formula & symmetry & case & theory & transition level ε(3+/2+) measured from the VBM [eV] & transition level ε(3+/2+) measured down from the CBM [eV] & transition level ε(2+/1+) measured from the VBM [eV] & transition level ε(2+/1+) measured down from the CBM [eV] & transition level ε(1+/0) measured from the VBM [eV] & transition level ε(1+/0) measured down from the CBM [eV] \\
\hline
Mg6TiO8 & Fm-3m & interstitial O & HSE06 & 0.38 & 5.09 & 0.89 & 4.58 & 1.22 & 4.25 \\